First-principles data

* CoPt₃ (Pm3̄m, #221), strained +3.6% in shear between [110] and [001]: PET-OMat-S (machine-learned potential) lowest q = 0 optical phonon frequency ν_opt (minus sign if imaginary) 99.90 cm^-1
* ZrCrAu₈ (P4/m, #83): DFT (PBEsol) lowest q = 0 optical phonon frequency ν_opt (minus sign if imaginary) 60.57 cm^-1
* W₂B₃ (Imm2, #44): SevenNet-0 (machine-learned potential) lowest q = 0 optical phonon frequency ν_opt (minus sign if imaginary) 50.44 cm^-1
* Bi₂Sb₂S₃Te₃ (R3̄m, #166): r²SCAN+D3(BJ) lowest q = 0 optical phonon frequency ν_opt (minus sign if imaginary) 16.18 cm^-1
* NbRhIr₂ (P4/mmm, #123): HSE06 hybrid DFT lowest q = 0 optical phonon frequency ν_opt (minus sign if imaginary) 143.1 cm^-1
* Cl (P2₁/c, #14): r²SCAN+D3(BJ) lowest q = 0 optical phonon frequency ν_opt (minus sign if imaginary) 64.13 cm^-1
* CuNbO3 (C2/m), -1% biaxial strain in the (001) plane: HSE06 hybrid DFT lowest q = 0 optical phonon frequency ν_opt (minus sign if imaginary) 43.05 cm^-1
* K₄Na₂AsSb (P6̄m2, #187): HSE06 hybrid DFT lowest q = 0 optical phonon frequency ν_opt (minus sign if imaginary) 47.83 cm^-1
* CaMgPH (R3̄m, #166), ε_biax = +2% in the (112̄0) plane: HSE06 hybrid DFT lowest q = 0 optical phonon frequency ν_opt (minus sign if imaginary) 113.5 cm^-1
* Ca₂BaTe₃ (P3̄m1, #164): PET-OMAD-S (machine-learned potential) lowest q = 0 optical phonon frequency ν_opt (minus sign if imaginary) 62.42 cm^-1, direction-averaged lattice contribution to the thermal conductivity at 300 K 3.546 W/m·K, basal-plane (⊥ c) lattice thermal conductivity at T = 300 K 3.537 W/m·K, c-axis lattice thermal conductivity at 300 K 3.563 W/m·K, isotropic average of the lattice thermal conductivity tensor at 300 K in the absence of isotopic disorder 3.628 W/m·K
* LuPdCuSn (F-43m): HSE06 hybrid DFT lowest q = 0 optical phonon frequency ν_opt (minus sign if imaginary) 95.56 cm^-1
* fluorite ZrO₂: DFT-LDA lowest q = 0 optical phonon frequency ν_opt (minus sign if imaginary) 264.7 cm^-1, mean clamped-ion dielectric constant 5.802, polarization-averaged long-wavelength refractive index 2.409, linear birefringence (e-ray index minus o-ray index) 0.000; vs observed: electronic permittivity = 4.8 (cubic), refractive index = 2.16 (cubic); ZrO2 (phase not stated): size of the birefringence = 0.07